First-principles data

Task: estimate the r2SCAN result for Ca2PdRuO6 (calcium palladium ruthenium oxide) (C2/m, #12).
Answer: ΔHf -1.86 eV per atom

Task: estimate the r2SCAN result for ZrSi2O6 (C2/c, #15).
Answer: ΔHf -3.23 eV per atom

Task: estimate the r2SCAN result for calcium selenogallate (Fddd, #70).
Answer: ΔHf -1.18 eV per atom

Q: What does r²SCAN+rVV10 give for KCeSe4 (potassium cerium selenide) (P4/nbm, #125)?
A: The ΔHf is -1.36 eV per atom.

Task: estimate the r2SCAN result for the U-Cu-Au-Sn compound U2CuAuSn2 (P-6m2, #187) (superlattice with 1/1 periodicity).
Answer: ΔHf -0.24 eV per atom

Task: estimate the r²SCAN+rVV10 result for Cd3TeSe2 (Cc, #9).
Answer: ΔHf -0.65 eV per atom

Q: What does r2SCAN give for YPt7P2 (I4/mmm)?
A: The ΔHf is -0.70 eV per atom.

Task: estimate the MS-PBEl result for Ca2TiSnPN3 (Pm, #6) (remark: doubtful: it includes the strain energy of another functional's geometry).
Answer: ΔHf -0.66 eV per atom

Task: estimate the rev-vdW-DF2 result for MoTaS4 (molybdenum tantalum sulfide) (P-6m2, #187).
Answer: ΔHf -1.10 eV per atom

Task: estimate the r²SCAN+D4 result for MgCd2ZnSe4 (magnesium cadmium zinc selenide) (R3m, #160) (remark: doubtful: it includes the strain energy of another functional's geometry).
Answer: ΔHf -0.93 eV per atom

Task: estimate the r²SCAN+SOC result for Ag2Cu3Ge (silver copper germanide) (R-3m, #166).
Answer: ΔHf 0.03 eV per atom

Q: What does r2SCAN give for Nb4Mo2C3As3 (C2/c, #15)?
A: The ΔHf is -0.54 eV per atom.

Q: What does r²SCAN+rVV10 give for C7H4INO4 (P21/c, #14)?
A: The ΔHf is -0.21 eV per atom.

Q: What does r2SCAN give for NaTlFe2Te4 (sodium thallium iron telluride) (C2, #5) (remark: doubtful: it relaxed to a cell whose proportions differ from the given one's by over 8%)?
A: The ΔHf is -0.34 eV per atom.

Q: What does PET-OMat-S (machine-learned potential) give for LuRu3B2 (lutetium ruthenium boride) (P6/mmm, #191)?
A: The ΔHf is -0.46 eV per atom.

Q: What does r²SCAN+rVV10, corrected for spin-orbit coupling give for rock-salt barium telluride?
A: The ΔHf is -2.11 eV per atom.
In the lab, it shows a formation enthalpy of -64.4 kcal/mol, or -1.4 eV/atom (298 K).